First-principles data

| crystal | space group | method | remark | result |
|---|---|---|---|---|
| GeSi5Sn2 | Amm2, #38 | PET-MAD-S 1.6 (machine-learned potential) | - | cell volume 382.3 Å³; number of formula units Z 2; volume per atom 23.89 Å³ |
| BaLaNO | Pca2_1, #29 | MACE-MPA-0 (machine-learned potential) | doubtful: it relaxed to a cell whose proportions differ from the given one's by over 8% | cell volume V 374.2 Å³; number of formula units Z 4 |
| La4N5Th | I4/m, #87 | DFT-r2SCAN | - | unit cell volume (Z = 2) 366.4 Å³ |
| fcc palladium | - | AM05 | - | unit-cell volume 57.88 Å³; number of atoms in the cell 4; volume per atom 14.47 Å³ |
| cubic perovskite lead metastannate | Pm-3m, #221 | SevenNet-0 (machine-learned potential) | - | unit cell volume 70.20 Å³; number of formula units Z 1 |
| TaWSe3Te | P3m1 | r2SCAN+D3(BJ)-ATM | - | conventional cell volume (6 atoms) 136.8 Å³; volume per atom 22.79 Å³ |
| SnGeCSi2 | Cm | DFT-PBEsol | - | unit-cell volume (20 atoms) 363.6 Å³ |
| InPtZr6 | Pm-3, #200 | PET-MAD-S 1.6 (machine-learned potential) | - | conventional cell volume (8 atoms) 170.9 Å³ |